Task: estimate the DFT (r2SCAN) result for Li$_{3}$Ir (Fm$\bar{3}$m).
Answer: total magnetization 0.00 μB per formula unit

Task: estimate the DFT (r2SCAN) result for LaYN$_{2}$ (Pna2$_{1}$).
Answer: total magnetic moment 0.00 μB/formula unit

Task: estimate the DFT (r2SCAN) result for Cs$_{2}$Li$_{3}$WAs$_{3}$Se (P2$_{1}$/c).
Answer: magnetic moment 0.00 μB per formula unit

Task: estimate the r²SCAN+U result for Mn$_{4}$Nb$_{2}$O$_{9}$ (P$\bar{3}$c1) (remark: in its own antiferromagnetic order).
Answer: total spin moment 0.00 μB per formula unit

Task: estimate the DFT (r2SCAN) result for Fe$_{2}$Pd (Fd$\bar{3}$m).
Answer: total spin moment 5.97 μB/formula unit

Q: What does DFT (PBEsol) give for Sc$_{5}$Hf$_{3}$N$_{8}$ (R$\bar{3}$m)?
A: The total magnetization is 0.00 μB per formula unit.

Q: What does WC give for Cu2MnSn (Cmcm) (remark: another spin order may be lower)?
A: The total magnetic moment is 3.25 μB per formula unit.

Task: estimate the r²SCAN+rVV10 result for KInTe$_{2}$ (I$\bar{4}$2d).
Answer: magnetic moment per formula unit 0.00 μB

Q: What does DFT (PBEsol) give for L12 FeNi$_{3}$ (Pm$\bar{3}$m)?
A: The net moment per formula unit is 4.66 μB.

Task: estimate the DFT (r2SCAN) result for YbNi$_{5}$Si$_{3}$ (Pnma).
Answer: total spin moment per formula unit 0.00 μB

Task: estimate the rev-vdW-DF2 result for Rb$_{2}$Rh$_{3}$Te$_{6}$ (C2/m).
Answer: total spin moment per formula unit 0.00 μB

Q: What does DFT (r2SCAN) give for Cs$_{2}$Zr$_{3}$Nb$_{6}$Sn$_{4}$C$_{6}$ (R$\bar{3}$)?
A: The net magnetic moment is 0.00 μB/formula unit.

Task: estimate the DFT (r2SCAN) result for Fe2OsTe6 (P-31m).
Answer: net moment 0.00 μB/formula unit

Task: estimate the DFT (r2SCAN) result for Y$_{5}$Ir$_{4}$Au (P4/mmm).
Answer: magnetic moment 0.00 μB/formula unit

Task: estimate the DFT-LDA result for MnPb$_{2}$ (I4/mcm).
Answer: magnetic moment 0.00 μB/formula unit

Task: estimate the hybrid DFT (HSE06) result for spinel CoFe2O4 (Fd-3m).
Answer: total spin moment 7.0 μB/formula unit

Task: estimate the DFT (r2SCAN) result for Li6WN4 (P42/nmc).
Answer: magnetic moment per formula unit 0.00 μB

Q: What does r²SCAN+U+rVV10 give for WTcCl$_{6}$ (C2/m)?
A: The net moment per formula unit is 0.00 μB.

Task: estimate the r²SCAN+U result for Na$_{6}$Li$_{2}$Co$_{5}$MnW$_{6}$O$_{28}$ (Cm) (remark: the magnetic order is undecided).
Answer: total magnetic moment per formula unit 2.00 μB

Q: What does r²SCAN+U give for Sr$_{2}$CrNpO$_{6}$ (I4/m)?
A: The total magnetic moment per formula unit is 0.00 μB.

Q: What does hybrid DFT (HSE06) give for sulvanite Cu$_{3}$NbSe$_{4}$?
A: The total magnetic moment per formula unit is 0.00 μB.

Q: What does rev-vdW-DF2 give for double perovskite Ba$_{2}$ZnOsO$_{6}$?
A: The magnetic moment per formula unit is 1.98 μB.

Task: estimate the DFT (r2SCAN) result for Mg3MnNi8 (R3m).
Answer: magnetic moment 7.45 μB per formula unit

Q: What does DFT (r2SCAN) give for Ca$_{2}$YHf$_{3}$Sb$_{6}$ (C2/m)?
A: The total magnetic moment is 0.00 μB/formula unit.